Calculated properties

Formula & Symmetry & Theory & Remark & Result \\
\hline
PbSiCSn & Cm & PET-MAD-S 1.6 (machine-learned potential) & - & volume of the conventional unit cell (Z = 6) 509.9 Å³ \\
ordered InTe₀.₅Se₀.₅ & Cm & r2SCAN+D4 & - & unit cell volume 244.8 Å³; number of atoms in the cell 8 \\
HgO & R3m & BEEF-vdW & doubtful: it relaxed to a cell whose proportions differ from the given one's by over 8% & cell volume (hexagonal axes) 575.4 Å³; number of formula units Z 15; volume per atom 19.18 Å³ \\
LuLaMgO₄ & I4mm & SevenNet-0 (machine-learned potential) & - & cell volume 179.6 Å³; number of atoms in the cell 14; volume per atom 12.83 Å³ \\